- MgAu4Al2 (P63/mmc): r²SCAN elastic constant C11 158 GPa, elastic constant C12 124 GPa, elastic constant C13 85.5 GPa, elastic constant C33 208 GPa, elastic constant C44 23.2 GPa
- SnCdMgO4 (#74): r²SCAN elastic constant C44 77.6 GPa, elastic constant C55 64.9 GPa, elastic constant C66 31.2 GPa
- Rh4Ni2Zr2B (#139): r²SCAN elastic constant C11 364 GPa, elastic constant C12 136 GPa, elastic constant C13 169 GPa, elastic constant C33 322 GPa, elastic constant C44 89.3 GPa, elastic constant C66 74.4 GPa
- K8(H6TeO6)(P8O24)·2H2O (#2): r²SCAN elastic constant C44 17.6 GPa, elastic constant C55 11.4 GPa, elastic constant C66 6.7 GPa, elastic constant C14 1.9 GPa, elastic constant C15 -1.7 GPa, elastic constant C16 -4.2 GPa
- In5Gd3 (#63): r²SCAN elastic constant C11 105 GPa, elastic constant C12 44.5 GPa, elastic constant C13 38.2 GPa, elastic constant C22 99.4 GPa, elastic constant C23 38.6 GPa, elastic constant C33 101 GPa
- V2Mg2CuO8 (#14): r²SCAN elastic constant C46 -7.6 GPa
- SrRh4Ge6 (I-42m): r²SCAN elastic constant C11 239 GPa, elastic constant C12 63.6 GPa, elastic constant C13 82.4 GPa, elastic constant C33 270 GPa, elastic constant C44 76.5 GPa, elastic constant C66 19.7 GPa
- argyrodite Ag7PSe6: r²SCAN elastic constant C11 57.4 GPa, elastic constant C12 34.9 GPa, elastic constant C44 15.1 GPa
- B2AsP (I-42d): r²SCAN elastic constant C11 325 GPa, elastic constant C12 69.8 GPa, elastic constant C13 71.2 GPa, elastic constant C33 324 GPa, elastic constant C44 177 GPa, elastic constant C66 176 GPa
- AlCoSi (#11): r²SCAN elastic constant C44 91.8 GPa, elastic constant C55 78.2 GPa, elastic constant C66 78.7 GPa, elastic constant C15 -8.7 GPa, elastic constant C25 8.0 GPa, elastic constant C35 -14.0 GPa
- InPdIrHf (#216): r²SCAN elastic constant C11 201 GPa, elastic constant C12 180 GPa, elastic constant C44 83.7 GPa
- Rh3PtGe4 (Pm): r²SCAN elastic constant C44 81.9 GPa, elastic constant C55 90.6 GPa, elastic constant C66 90.2 GPa, elastic constant C15 -0.1 GPa, elastic constant C25 -0.8 GPa, elastic constant C35 2.5 GPa
- ZnSeO4 (#62): r²SCAN elastic constant C11 170 GPa, elastic constant C12 48.2 GPa, elastic constant C13 62.7 GPa, elastic constant C22 92.8 GPa, elastic constant C23 34.2 GPa, elastic constant C33 107 GPa
- NaNiIO6 (P312): r²SCAN elastic constant C11 235 GPa, elastic constant C12 86.7 GPa, elastic constant C13 24.3 GPa, elastic constant C33 57.4 GPa, elastic constant C44 20.5 GPa, elastic constant C15 -4.5 GPa
- Al3Pt2Ba (#63): r²SCAN elastic constant C44 61.0 GPa, elastic constant C55 50.2 GPa, elastic constant C66 48.1 GPa
- V4TiCoO12 (#5): r2SCAN+U and HSE06 elastic constant C11 107 GPa, elastic constant C12 57.0 GPa, elastic constant C13 31.9 GPa, elastic constant C22 109 GPa, elastic constant C23 31.3 GPa, elastic constant C33 91.2 GPa
- TiMoAl2 (P4/mmm): r²SCAN (remark: elastically unstable) elastic constant C11 143 GPa, elastic constant C12 215 GPa, elastic constant C13 106 GPa, elastic constant C33 250 GPa, elastic constant C44 118 GPa, elastic constant C66 148 GPa
- AgYSr2Se4 (#10): r2SCAN+rVV10 elastic constant C46 8.5 GPa
- AlZn2Au2MgSc2 (#115): r²SCAN elastic constant C11 174 GPa, elastic constant C12 41.6 GPa, elastic constant C13 89.1 GPa, elastic constant C33 125 GPa, elastic constant C44 67.9 GPa, elastic constant C66 20.3 GPa
- RuPdF6 (#148): r²SCAN elastic constant C11 58.2 GPa, elastic constant C12 13.8 GPa, elastic constant C13 33.4 GPa, elastic constant C33 74.1 GPa, elastic constant C44 38.0 GPa, elastic constant C14 -17.2 GPa
- Sc6Ge2SbSe3 (#12): r²SCAN elastic constant C44 68.4 GPa, elastic constant C55 45.6 GPa, elastic constant C66 43.9 GPa, elastic constant C15 9.9 GPa, elastic constant C25 -5.1 GPa, elastic constant C35 -5.7 GPa
- PtNi2Ta2 (#127): r²SCAN elastic constant C11 421 GPa, elastic constant C12 160 GPa, elastic constant C13 199 GPa, elastic constant C33 363 GPa, elastic constant C44 123 GPa, elastic constant C66 138 GPa
- Au4Ag2La3 (#12): r²SCAN elastic constant C46 3.5 GPa
- RbAuS (Cmcm): r2SCAN+rVV10 elastic constant C44 15.3 GPa, elastic constant C55 5.3 GPa, elastic constant C66 4.3 GPa
- BiAgP2S6 (#2): r2SCAN+rVV10 elastic constant C44 23.5 GPa, elastic constant C55 20.4 GPa, elastic constant C66 13.6 GPa, elastic constant C14 8.0 GPa, elastic constant C15 0.3 GPa, elastic constant C16 -0.5 GPa
- Zn2Au2Ca (#129): r²SCAN elastic constant C11 75.5 GPa, elastic constant C12 75.0 GPa, elastic constant C13 83.0 GPa, elastic constant C33 109 GPa, elastic constant C44 18.3 GPa, elastic constant C66 15.4 GPa
- CoCuLaBaO5 (#99): r2SCAN+U elastic constant C11 231 GPa, elastic constant C12 145 GPa, elastic constant C13 73.0 GPa, elastic constant C33 162 GPa, elastic constant C44 53.0 GPa, elastic constant C66 109 GPa
- Ba2GeO4 (#14): r²SCAN elastic constant C11 101 GPa, elastic constant C12 42.1 GPa, elastic constant C13 45.6 GPa, elastic constant C22 151 GPa, elastic constant C23 48.0 GPa, elastic constant C33 117 GPa
- Bi2O2S (#139): r²SCAN (remark: elastically unstable) elastic constant C11 177 GPa, elastic constant C12 79.9 GPa, elastic constant C13 45.0 GPa, elastic constant C33 146 GPa, elastic constant C44 -8.3 GPa, elastic constant C66 66.2 GPa
- GaY4GeTe2 (#10): r2SCAN+rVV10 elastic constant C46 24.5 GPa
- Sc5P4Se (#87): r²SCAN elastic constant C16 16.9 GPa
- La4Ni3Ge (Pmm2): r²SCAN elastic constant C11 82.2 GPa, elastic constant C12 42.4 GPa, elastic constant C13 62.6 GPa, elastic constant C22 92.6 GPa, elastic constant C23 38.0 GPa, elastic constant C33 75.8 GPa